CrGeTe3 [Cmc21]; r²SCAN+rVV10; energy above the convex hull 92 meV/atom; cohesive energy (E$_{coh}$) 3.27 eV/atom; total density of states (TDOS) at E$_F$ 0.31 per eV per atom; unrenormalized Sommerfeld coefficient γ$_0$ 3.65 mJ/(mol K²); mass per unit volume 6.15 g/cm³; SOC-corrected formation energy -0.205 eV/atom; vs observed: CrGeTe3 (trigonal, R-3): density 6.091 g/cm³ (293 K, calculated from X-ray cell)
L12 Cu$_3$Zn; r²SCAN; energy above the convex hull 0.0 meV/atom; cohesive energy (E$_{coh}$) 3.36 eV/atom; total density of states (TDOS) at E$_F$ 0.28 per eV per atom; unrenormalized Sommerfeld coefficient γ$_0$ 2.64 mJ/(mol K²); mass per unit volume 8.93 g/cm³
La2Pd5Cu2In [P4/mbm]; r²SCAN; energy above the convex hull 19 meV/atom; cohesive energy (E$_{coh}$) 4.52 eV/atom; total density of states (TDOS) at E$_F$ 0.33 per eV per atom; unrenormalized Sommerfeld coefficient γ$_0$ 7.7 mJ/(mol K²); mass per unit volume 9.56 g/cm³
CaZrP$_2$ [No. 166]; PBEsol; absolute entropy at 298.15 K 105.00 J/(mol K)
Sr$_8$Pd$_2$In [No. 12]; r²SCAN; energy above the convex hull 91 meV/atom; cohesive energy (E$_{coh}$) 2.57 eV/atom; total density of states (TDOS) at E$_F$ 0.80 per eV per atom; unrenormalized Sommerfeld coefficient γ$_0$ 20.7 mJ/(mol K²); mass per unit volume 4.01 g/cm³
V$_6$CN$_3$ [No. 146]; r²SCAN; energy above the convex hull 46 meV/atom; cohesive energy (E$_{coh}$) 6.02 eV/atom; total density of states (TDOS) at E$_F$ 0.43 per eV per atom; unrenormalized Sommerfeld coefficient γ$_0$ 10.0 mJ/(mol K²); mass per unit volume 6.08 g/cm³
Ca6MgPd2 [Immm]; r²SCAN; energy above the convex hull 19 meV/atom; cohesive energy (E$_{coh}$) 2.87 eV/atom; total density of states (TDOS) at E$_F$ 0.67 per eV per atom; unrenormalized Sommerfeld coefficient γ$_0$ 14.22 mJ/(mol K²); mass per unit volume 2.88 g/cm³
YFeAl4 [Pmma], (001) surface, 6.7 Å film; PBEsol+DMFT; Sommerfeld parameter γ 11.622 mJ/(mol K²)